DFT results

r2SCAN+SOC predicts that TiTaCu (P4/nmm) (at 3 GPa) has a volume of 15.2 Å³ per atom. r2SCAN+rVV10 gives Ba₃SnP₃ (P2₁/c) an electron mass (at 9° from the normal to the bc plane) of 0.54 m_e, an electron mass (at 9° from c) of 1.3 m_e and an electron mass (along b) of 1.4 m_e. r2SCAN predicts that V₆NiGe (Pm3̄) has an absorption of a small sphere in water (400 to 700 nm) of 12 μm²/μm³ and an absorption of a small sphere in water (700 to 1350 nm) of 2.6 μm²/μm³. r2SCAN gives SrAg₄Zn₂ (I4/mmm) a permittivity at 633 nm (ε1) of -17 and a permittivity at 633 nm (ε2) of 14. r2SCAN+D3(BJ) gives W₄S₃Se₅ (P3m1) (biaxially strained by -1.2% in the (0001) plane) an energy relative to the unstrained cell of 4.793 meV/atom and a mean in-plane stress, positive in tension of -3.343 GPa. r2SCAN gives V₃Co₂Ga₂ (R3̄m) a plasma frequency of 2.31 eV, a rms Fermi velocity of 2.10 ×10⁵ m/s, a resistivity times mean free path of 20.4 ×10⁻¹⁶ Ω m², a lowest plasma frequency of 1.70 eV, a highest plasma frequency of 2.55 eV and a resistivity times mean free path along best axis of 16.6 ×10⁻¹⁶ Ω m². r2SCAN+rVV10 shifted to the HSE06 gap gives Rb₂CdUSe₄ (P2/m) a refractive index at 589 nm (nearly perpendicular to the ab plane) of 2.22, a refractive index at 589 nm (at 10° from a) of 2.36 and a refractive index at 589 nm (along b) of 2.47. r2SCAN+rVV10 gives C₂H₄F₂O₆Pb₂S₂ (C2/c) a field gradient Vzz (Pb) of 8.90 ×10²¹ V/m², a field gradient's asymmetry (Pb) of 0.55, a field gradient Vzz (C) of 1.84 ×10²¹ V/m², a field gradient's asymmetry (C) of 0.78, a field gradient Vzz (S) of -2.61 ×10²¹ V/m² and a field gradient's asymmetry (S) of 0.16. r2SCAN predicts that LuCu₆O₈I (Fm3̄m) has an interband ε2 (3 eV) of 4.6 and an interband ε2 (5 eV) of 1.5. r2SCAN predicts that VCrAlC (P3̄m1) has a log moment slope with log volume of 3.68 and a hydrostatic bulk modulus of 162 GPa. Measurements on VCrAlC (MAX 211, P63/mmc) find a bulk modulus of 219 GPa (anvil cell compression). SG4 gives Sc_Hf in HfRhCuAl (F4̄3m) (site fraction 1/8) a substitution energy of -0.13 eV. HSE06 gives CuHg₂GaSe₄ (I4̄2m) (temperature: 300) a lattice thermal conductivity along c at 300 K by the Boltzmann equation in HSE06 of 1.07 W/(m K). r2SCAN+rVV10 gives CaInBr3 (Cmcm) a hole mass (along c) of 1.2 m_e, a hole mass (along b) of 2.0 m_e and a hole mass (along a) of 2.1 m_e. r2SCAN predicts that Lu₃InO (Pm3̄m) has a shear modulus of 47 GPa and a Young's modulus of 121 GPa. r2SCAN predicts that the HoCo₂In (101) surface (Pmma) (Ho termination above Co) has a work function of 3.17 eV. PBEsol+D3 predicts that InGaSb₂ (P3m1) has a calculated band gap of 0.00 eV. Measurements on Ga0.5In0.5Sb (alloy, F-43m) find a band gap of 0.34 eV.